DFT results

When Ag2FeGeSe4 [Pmn2_1, No. 31] is calculated with r2SCAN meta-GGA, the E_hull is 19 meV per atom, the energy of cohesion is 3.32 eV atom⁻¹ and the D_calc is 5.53 g cm⁻³. We ran r²SCAN shifted to the HSE06 gap on SrCmAtO6 [P-31c, No. 163] and found that its ordinary index n_o at 589 nm (E ⊥ c) is 2.46 and its real part of the refractive index for E ∥ c at 589 nm is 2.11. We ran MACE-MPA-0 (machine-learned potential) on LiSc4Ir2 [R-3m] and found that its lowest ω_opt(Γ) (< 0 if imaginary) is 75.32 cm^-1. When TiGeSi [C2/c] is calculated with r2SCAN meta-GGA, the elastic tensor component C11 is 281 GPa, the elastic tensor component C12 is 26.4 GPa, the elastic tensor component C13 is 90.2 GPa, the elastic tensor component C22 is 276 GPa, the elastic tensor component C23 is 35.6 GPa and the elastic tensor component C33 is 373 GPa. We ran r²SCAN+rVV10 on C16H19BrN2O2 [P21] and found that its theoretical energy band gap is 3.22 eV. When LaNb7O12 [P2_1/c, No. 14] is calculated with r2SCAN meta-GGA, the m_e* at 15° from [10−1] is 1.7 m_e, the effective mass of electrons along the crystallographic b axis is 4.0 m_e and the m_e* at 17° from [101] is 5.7 m_e. When Ti2Pd2InBi [I-42d] is calculated with HSE06 hybrid DFT, the theoretical energy band gap is 0.65 eV. We ran r²SCAN+rVV10 on a (101)-oriented CsSH surface [I4/m, No. 87] (terminated by Cs over CsS2H, from the bulk band edges) and found that its VBM depth below vacuum is 4.83 eV. We ran r2SCAN meta-GGA on Ta5Mo [P2/m, No. 10] and found that its closest Ta–Mo contact distance is 2.79 Å and its closest Ta–Ta contact distance is 2.83 Å. We ran r2SCAN meta-GGA on Hf3AuCN [P-3m1, No. 164] and found that its real part of the dielectric function at 633 nm is -5.0 and its imaginary part of the dielectric constant at a wavelength of 633 nm is 16. We ran r²SCAN+rVV10 on (N2H5)(BF4) [C2/c, No. 15] and found that its electron mass in a direction 8° away from the perpendicular to the b–c plane is 0.69 m_e, its effective mass of electrons along the crystallographic b axis is 1.3 m_e and its electron effective mass at 8° from the c axis is 1.4 m_e. When BiAlO3 [P4mm, No. 99] is calculated with r2SCAN meta-GGA, the theoretical energy gap of the non-polar reference is 2.10 eV. When La5Mg4Cu [P4/mmm] is calculated with r2SCAN meta-GGA, the elastic tensor component C11 is 51.6 GPa, the elastic tensor component C12 is 32.4 GPa, the elastic tensor component C13 is 30.9 GPa, the elastic tensor component C33 is 46.1 GPa, the elastic tensor component C44 is 27.9 GPa and the elastic tensor component C66 is 31.4 GPa. When a rhombohedral LiRhO2(0001)/cubic HfO2(111) heterostructure is calculated with r²SCAN+rVV10 with HSE06 band edges, the valence-band offset (LiRhO2 minus HfO2) is 3.61 eV and the conduction-band offset (LiRhO2 minus HfO2) is 1.56 eV. We ran r²SCAN+rVV10 on RbCoF6 [R-3m, No. 166] and found that its largest on-site spin moment is 1.453 μ_B. When Ni2AgGa [I4/mmm, No. 139] is calculated with RPA@r²SCAN, the E_f is -0.10 eV atom⁻¹.